DFT results

r²SCAN+rVV10 gives C16H18RuS2 (P-1) a unit cell volume of 688.2 Å³ and a number of formula units Z of 2. DFT-HSE06 gives NaCd2GaO4 (I-42m) a unit cell volume (Z = 2) of 234.8 Å³ and a volume per atom of 14.68 Å³.